Calculated properties

When Tl2WCl6 (space group Fm-3m) is calculated with DFT (PBE), the unit-cell volume is 1022 Å³, the number of atoms in the cell is 36 and the volume per atom is 28.39 Å³. We ran r2SCAN meta-GGA on Pt4Ag (space group C2/m) and found that its volume of the conventional unit cell (Z = 2) is 155.8 Å³ and its volume per atom is 15.58 Å³. We ran GFN1-xTB (tight binding) on Ag7P (space group Fm-3m) and found that its unit cell volume is 581.5 Å³ and its number of formula units Z is 4. We ran N12 on In2Ga5PSb6 (space group R3m) and found that its unit cell volume (hexagonal axes, Z = 3) is 1218 Å³ and its volume per atom is 29.01 Å³.